| crystal | symmetry | theory | remark | result | observed |
|---|---|---|---|---|---|
| europium manganese oxide (EuMn2O5) | No. 55 | r²SCAN+U | - | energy above the hull (EAH) 0.0 meV per atom; DOS(EF) 0.24 per eV per atom; bare electronic specific heat coefficient γ 4.56 mJ/(mol K²); theoretical density 6.25 g/cm^3 | density 6.32 g/cm³ (X-ray) |
| TaCo2Pd intermetallic | No. 123 | r²SCAN | - | energy above the hull (EAH) 87 meV per atom; crystal binding energy relative to isolated atoms 5.52 eV atom⁻¹; DOS(EF) 0.25 per eV per atom; bare electronic specific heat coefficient γ 2.32 mJ/(mol K²); theoretical density 12.97 g/cm^3; energy of formation including the spin-orbit interaction -0.147 eV atom⁻¹ | - |
| SrIrAl | Pbcm | r²SCAN | - | energy above the hull (EAH) 83 meV per atom; crystal binding energy relative to isolated atoms 4.78 eV atom⁻¹; DOS(EF) 0.38 per eV per atom; bare electronic specific heat coefficient γ 2.70 mJ/(mol K²); theoretical density 7.65 g/cm^3; energy of formation including the spin-orbit interaction -0.587 eV atom⁻¹ | - |
| TiV14Mo intermetallic | No. 65 | r²SCAN | - | energy above the hull (EAH) 29 meV per atom; crystal binding energy relative to isolated atoms 4.74 eV atom⁻¹; DOS(EF) 1.29 per eV per atom; bare electronic specific heat coefficient γ 48.6 mJ/(mol K²); theoretical density 6.42 g/cm^3 | - |
| CoNi2 intermetallic | No. 15 | r²SCAN | - | energy above the hull (EAH) 17 meV per atom; crystal binding energy relative to isolated atoms 4.68 eV atom⁻¹; DOS(EF) 0.87 per eV per atom; bare electronic specific heat coefficient γ 6.15 mJ/(mol K²); theoretical density 9.23 g/cm^3 | - |
| scandium aluminum arsenide (Sc5Al2As) | No. 140 | r²SCAN | - | energy above the hull (EAH) 86 meV per atom; crystal binding energy relative to isolated atoms 4.37 eV atom⁻¹; DOS(EF) 0.61 per eV per atom; bare electronic specific heat coefficient γ 11.60 mJ/(mol K²); theoretical density 3.57 g/cm^3 | - |
| vanadium selenide (V2Se) | No. 129 | r²SCAN+rVV10 | - | energy above the hull (EAH) 172 meV per atom; crystal binding energy relative to isolated atoms 4.73 eV atom⁻¹; DOS(EF) 0.51 per eV per atom; bare electronic specific heat coefficient γ 3.57 mJ/(mol K²); theoretical density 6.30 g/cm^3 | - |
| Ca2Y3Mg2 intermetallic | No. 65 | r²SCAN | - | energy above the hull (EAH) 78 meV per atom; crystal binding energy relative to isolated atoms 2.84 eV atom⁻¹; DOS(EF) 1.09 per eV per atom; bare electronic specific heat coefficient γ 17.99 mJ/(mol K²); theoretical density 2.84 g/cm^3 | - |
| HfTiIn2 | P4/mmm | r²SCAN | - | energy above the hull (EAH) 0.0 meV per atom; crystal binding energy relative to isolated atoms 4.22 eV atom⁻¹; DOS(EF) 0.60 per eV per atom; bare electronic specific heat coefficient γ 5.68 mJ/(mol K²); theoretical density 9.33 g/cm^3; energy of formation including the spin-orbit interaction -0.266 eV atom⁻¹ | - |
| potassium thallium technetium iodide (KTl2TcI8) | No. 10 | r²SCAN+rVV10 | - | energy above the hull (EAH) 63 meV per atom; crystal binding energy relative to isolated atoms 2.56 eV atom⁻¹; DOS(EF) 0.55 per eV per atom; bare electronic specific heat coefficient γ 15.6 mJ/(mol K²); theoretical density 5.46 g/cm^3; energy of formation including the spin-orbit interaction -0.540 eV atom⁻¹ | - |
| CaPt6Al12 | R-3m | r²SCAN | - | energy above the hull (EAH) 102 meV per atom; crystal binding energy relative to isolated atoms 5.05 eV atom⁻¹; DOS(EF) 0.15 per eV per atom; bare electronic specific heat coefficient γ 6.8 mJ/(mol K²); theoretical density 7.89 g/cm^3; energy of formation including the spin-orbit interaction -0.863 eV atom⁻¹ | - |
| SrNiPdAs2 | I4/mmm | r²SCAN | - | energy above the hull (EAH) 0.0 meV per atom; crystal binding energy relative to isolated atoms 4.07 eV atom⁻¹; DOS(EF) 0.45 per eV per atom; bare electronic specific heat coefficient γ 5.30 mJ/(mol K²); theoretical density 7.28 g/cm^3 | - |
| Ba3Pt2Au intermetallic | No. 65 | r²SCAN | - | energy above the hull (EAH) 50 meV per atom; crystal binding energy relative to isolated atoms 4.29 eV atom⁻¹; DOS(EF) 0.34 per eV per atom; bare electronic specific heat coefficient γ 4.80 mJ/(mol K²); theoretical density 9.53 g/cm^3; energy of formation including the spin-orbit interaction -0.746 eV atom⁻¹ | - |
| MnFe3Rh12 intermetallic | No. 123 | r²SCAN | - | energy above the hull (EAH) 21 meV per atom; crystal binding energy relative to isolated atoms 5.29 eV atom⁻¹; DOS(EF) 0.90 per eV per atom; bare electronic specific heat coefficient γ 33.9 mJ/(mol K²); theoretical density 11.15 g/cm^3 | - |
| calcium manganese germanide (Ca3Mn4Ge4) | No. 217 | r²SCAN | - | energy above the hull (EAH) 118 meV per atom; crystal binding energy relative to isolated atoms 3.61 eV atom⁻¹; DOS(EF) 0.13 per eV per atom; bare electronic specific heat coefficient γ 3.3 mJ/(mol K²); theoretical density 4.55 g/cm^3 | - |
| Tb2Ni2Sn | P4/mbm | r²SCAN | 4f levels left out | energy above the hull (EAH) 21 meV per atom; DOS(EF) 0.55 per eV per atom; bare electronic specific heat coefficient γ 6.45 mJ/(mol K²); theoretical density 9.33 g/cm^3; energy of formation including the spin-orbit interaction -0.596 eV atom⁻¹ | - |
| copper zirconium selenide (Cu3ZrSe4) | No. 38 | r²SCAN | - | energy above the hull (EAH) 80 meV per atom; crystal binding energy relative to isolated atoms 4.07 eV atom⁻¹; DOS(EF) 0.47 per eV per atom; bare electronic specific heat coefficient γ 8.88 mJ/(mol K²); theoretical density 5.96 g/cm^3 | - |
| Ru2Rh4Pd | R-3m | r²SCAN | - | energy above the hull (EAH) 28 meV per atom; crystal binding energy relative to isolated atoms 5.47 eV atom⁻¹; DOS(EF) 1.00 per eV per atom; bare electronic specific heat coefficient γ 16.45 mJ/(mol K²); theoretical density 12.36 g/cm^3 | - |
| CaYAg3 intermetallic | No. 63 | r²SCAN | - | energy above the hull (EAH) 72 meV per atom; crystal binding energy relative to isolated atoms 3.20 eV atom⁻¹; DOS(EF) 0.65 per eV per atom; bare electronic specific heat coefficient γ 7.65 mJ/(mol K²); theoretical density 6.29 g/cm^3 | - |
| CaCuAu3 intermetallic | No. 107 | r²SCAN | - | energy above the hull (EAH) 91 meV per atom; crystal binding energy relative to isolated atoms 3.65 eV atom⁻¹; DOS(EF) 0.40 per eV per atom; bare electronic specific heat coefficient γ 4.75 mJ/(mol K²); theoretical density 11.6 g/cm^3; energy of formation including the spin-orbit interaction -0.409 eV atom⁻¹ | - |
| Cu4Au3 intermetallic | No. 139 | r²SCAN | - | energy above the hull (EAH) 31 meV per atom; crystal binding energy relative to isolated atoms 3.71 eV atom⁻¹; DOS(EF) 0.28 per eV per atom; bare electronic specific heat coefficient γ 4.62 mJ/(mol K²); theoretical density 14.21 g/cm^3; energy of formation including the spin-orbit interaction -0.025 eV atom⁻¹ | - |
| ScMgZrTi intermetallic | No. 99 | r²SCAN | - | energy above the hull (EAH) 66 meV per atom; crystal binding energy relative to isolated atoms 3.99 eV atom⁻¹; DOS(EF) 0.76 per eV per atom; bare electronic specific heat coefficient γ 7.16 mJ/(mol K²); theoretical density 3.95 g/cm^3 | - |
| InPo | No. 160 | r²SCAN+rVV10 | - | energy above the hull (EAH) 0.0 meV per atom; crystal binding energy relative to isolated atoms 2.84 eV atom⁻¹; DOS(EF) 0.003 per eV per atom; bare electronic specific heat coefficient γ 0.012 mJ/(mol K²); theoretical density 7.08 g/cm^3; energy of formation including the spin-orbit interaction -0.220 eV atom⁻¹ | - |
| ScZrIr6 intermetallic | No. 123 | r²SCAN | - | energy above the hull (EAH) 9 meV per atom; crystal binding energy relative to isolated atoms 7.28 eV atom⁻¹; DOS(EF) 1.00 per eV per atom; bare electronic specific heat coefficient γ 18.88 mJ/(mol K²); theoretical density 17.54 g/cm^3; energy of formation including the spin-orbit interaction -0.715 eV atom⁻¹ | - |